Calculated properties

Calculations on intermetallic Ba$_{3}$Sn$_{2}$ [P4$_{3}$2$_{1}$2] with r2SCAN + spin-orbit coupling (remark: The undoped crystal's own electrons and holes change the coefficient by 10 μV/K or more up to 10¹⁹ per cm³ at 600 K and up to 10²⁰ at 900 K, and the second set's often at heavier doping and lower temperature too. Those values, of which some even have their sign reversed, hang on the gap, and on giving electrons and holes the same relaxation time. r2SCAN usually makes a gap too narrow. HSE06 gives these bands a gap of 0.71 eV) yield an electrical conductivity per relaxation time σ/τ of the undoped material at room temperature of 3.8e-05 ×10¹⁸ per Ω m s, an electrical conductivity per relaxation time σ/τ of the undoped material at 600 K of 0.028 ×10¹⁸ per Ω m s and an electrical conductivity per relaxation time σ/τ of the undoped material at 900 K of 0.26 ×10¹⁸ per Ω m s. Calculations on intermetallic La$_{6}$CoGa$_{3}$ [P2$_{1}$/c] with r2SCAN yield a heat of formation of -0.36 eV atom⁻¹. With HSE06, we obtain for a vacancy on the Cu sublattice in stannite Cu$_{2}$ZnSiS$_{4}$ [I$\bar{4}$2m] an acceptor ionization energy (0/-1) of 0.15 eV and an E$_{CBM}$ - E(0/-1) of 2.39 eV. With TM, we obtain for Al4BP5 [R3m] a directional harmonic mean hole mass ⟨1/m$_{h}$*⟩⁻¹ of 0.360 m_0. With HSE06, we obtain for neutral antisite Cd on the Te sublattice (next to 4 Hg) in cadmium mercury telluride CdHg$_{4}$Te$_{5}$ [I$\bar{4}$] (30-atom cell, chemical potentials of the pure elements) (remark: doubtful: it includes the strain energy of another functional's geometry) an energy of formation of 2.63 eV. With HSE06, we obtain for the calcium yttrium vanadium oxide Ca$_{2}$YVO$_{6}$ [P2$_{1}$/c] a calculated minimum direct band gap of 3.23 eV and a calculated band gap including spin-orbit coupling of 3.21 eV. With r2SCAN, we obtain for ScVO$_{2}$(SeO$_{3}$)$_{2}$ [P2$_{1}$/c] an average QTAIM charge of Sc of 2.19 e, an average QTAIM charge of V of 2.30 e, an average QTAIM charge of Se of 2.15 e and an average QTAIM charge of O of -1.10 e. Calculations on the uranium cobalt silicide UCo$_{2}$Si$_{2}$ [Fmmm] ((001) plane strained biaxially by +3%, remaining dimensions unchanged) with r2SCAN yield a near-Fermi-level density of states (DOS, window half-width ≈ 0.4 eV) of 0.693 states/eV per atom, a spin polarization near E$_{F}$ of 9.92 % and a maximum local spin moment of 2.248 Bohr magnetons. Calculations on Eu2Cu(SO4)2(OH)4 [P21/c] with r2SCAN yield an elastic tensor component C$_{46}$ of -5.3 GPa. Calculations on Ba(NH$_{3}$)(BH$_{4}$)$_{2}$ [Pnma] with r2SCAN yield a root mean square displacement (RMSD) of Ba along the crystallographic a axis at 298 K of 0.142 Å, an rms vibrational amplitude of Ba in the b direction at 298 K of 0.128 Å, a 298 K rms displacement ⟨u_c²⟩^(1/2) of barium atoms of 0.138 Å, a root mean square displacement (RMSD) of B along the crystallographic a axis at 298 K of 0.163 Å, an rms vibrational amplitude of B in the b direction at 298 K of 0.148 Å and a 298 K rms displacement ⟨u_c²⟩^(1/2) of boron atoms of 0.149 Å. With HSE06, we obtain for Au$_{2}$SbS$_{2}$ [C2/m] a calculated band gap E$_{g}$ of 1.24 eV. Calculations on intermetallic BaNiIn$_{2}$ [Cmcm] with r2SCAN yield an imaginary part of the dielectric constant due to interband transitions at 3 eV of 11 and an imaginary part of the dielectric constant due to interband transitions at 5 eV of 5.8. Calculations on intermetallic Mg$_{4}$In$_{15}$Sn [P4/mmm] with r2SCAN yield a small-sphere absorption in water over the 400–700 nm range of 3.5 μm²/μm³ and a small-sphere absorption in water over the 700–1350 nm range of 0.80 μm²/μm³. Calculations on the (02-21) surface of Ba3SrIrO6 [R-3c] (ending in O (out of BaSrO2) over O, Ba, Ir, Ba, O, O, BaSrO2 and O, from the bulk band edges) with HSE06 yield a VBM depth below vacuum of 3.86 eV. Calculations on Ga4P3Sb [Amm2] with GFN1-xTB (tight binding) yield a lowest zone-center optical phonon frequency (negative if imaginary) of 35.85 cm^-1. Calculations on monoclinic B$_{2}$S$_{3}$ [P2$_{1}$/c] with RPBE (remark: it relaxed far from the starting structure) yield a heat of formation of -0.45 eV atom⁻¹. Experiment gives it a formation enthalpy of -60.4 kcal/mol, or -0.524 eV/atom (298.15 K, crystalline).